Computed values

| Crystal | Space group | Case | Method | Remark | Result |
|---|---|---|---|---|---|
| rutile SnO<sub>2</sub> | No. 136 | Sn-vacancy-assisted migration of Sn-site Sc, 5- charge state | r²SCAN | r2SCAN's barrier changed by -0.33 eV from the smaller supercell to the larger, so it may not be converged in the cell's size; The guest and the vacancy have formal charges of one sign, so they may repel, and be kept together only by the definition | 3D migration barrier 2.52 eV; highest saddle-point energy for solute jumps 2.52 eV |
| diamond-cubic Si | - | diffusion of interstitial Ge, 2+ charge state | CCSD(T) embedded in RPA+ | In r2SCAN, at the highest saddle, a mostly empty level lies below the host's valence edge, so the defect may not quite hold this charge there; In earlier runs, with structures that HSE06 relaxed itself, its barrier was 1.39 eV, so r2SCAN's may not suit this or the later methods; The program warned of gap_may_close; The program warned of embedding_orbital_count_uncertain and gap_may_close | 3D migration barrier 1.43 eV |
| rock-salt MgO | - | diffusion of interstitial Au, 1- charge state | RPA+ on HSE06's orbitals | this method missed its lab check | 3D migration barrier 0.94 eV |
| wurtzite BeO | No. 186 | diffusion of interstitial Ge, 4+ charge state | HSE06 | In r2SCAN another form that isn't compact lies up to 0.2 eV below the one that the barrier counts from | 3D migration barrier 2.82 eV |
| zinc-blende GaSb | No. 216 | diffusion of interstitial Zn, neutral charge state | r²SCAN | At the lowest form or the saddle a carrier is only weakly bound, and spreads over much of the supercell | 3D migration barrier 1.33 eV |
| 3C-SiC | - | diffusion of interstitial He, neutral charge state | RPA+ on r2SCAN's orbitals | this method missed its lab check | 3D migration barrier 1.56 eV |
| zinc-blende GaP | - | diffusion of interstitial Co, neutral charge state, unpaired electrons: 1 | HSE06 | The search reached its limit of time before it had tried every likely hop, so a lower path is likelier than usual | 3D migration barrier 0.35 eV |